Computed values

(SF<sub>3</sub>)(BF<sub>4</sub>) (trifluorosulfonium tetrafluoroborate) (F23, No. 196); r²SCAN+rVV10; unit cell volume (Z = 16) 2840 Å³
Fe<sub>2</sub>GeO<sub>5</sub> (C2/c, No. 15); DFT-r2SCAN; volume of the conventional unit cell 320.3 Å³; number of formula units Z 4; volume per atom 10.01 Å³
PbSn<sub>2</sub>S<sub>3</sub> (Immm, No. 71); PET-OMat-S (machine-learned potential); unit cell volume 308.1 Å³; number of formula units Z 2
Ca2AgSi3 (Fmmm); DFT-r2SCAN; cell volume V (48 atoms) 1031 Å³
MgS2 (Pnma); DFT-r2SCAN; volume of the conventional unit cell (Z = 4) 239.0 Å³
AlZrMoS<sub>5</sub> (C2/m, No. 12); r²SCAN+rVV10; unit cell volume 2533 Å³; number of atoms in the cell 128
RhAs<sub>3</sub> (rhodium triarsenide) (Im-3, No. 204); DFT-PBE; unit cell volume 628.2 Å³; number of atoms in the cell 32; volume per atom 19.63 Å³
MnGe (P213); DFT-PBEsol; unit cell volume (8 atoms) 102.9 Å³
Sr<sub>4</sub>Ir<sub>4</sub>AlSnSi<sub>2</sub> (I4mm, No. 107); DFT-HSE06; unit cell volume (Z = 2) 579.6 Å³
Al<sub>5</sub>P<sub>4</sub>Sb (I-4, No. 82); DFT-PBEsol; unit-cell volume 438.4 Å³; number of formula units Z 2
CaReF<sub>6</sub> (R-3, No. 148); SevenNet-0 (machine-learned potential) (remark: doubtful); volume of the conventional unit cell (hexagonal axes, Z = 3) 462.3 Å³
Na3Co2O5 (C2/m); r²SCAN+U; unit cell volume 391.2 Å³; number of atoms in the cell 40
La<sub>2</sub>InSbO<sub>7</sub> (Imma, No. 74); DFT-r2SCAN; unit cell volume (Z = 4) 623.0 Å³; volume per atom 14.16 Å³
Ir<sub>5</sub>Sn<sub>7</sub> (I4mm, No. 107); DFT-r2SCAN; volume of the unit cell (Z = 2) 478.6 Å³
rock-salt ScN (Fm-3m); rSCAN; volume of the conventional unit cell 91.34 Å³; number of atoms in the cell 8
ZnCd<sub>2</sub>Se<sub>3</sub> (P3m1, No. 156); DFT-PBEsol; conventional cell volume 313.6 Å³; number of atoms in the cell 12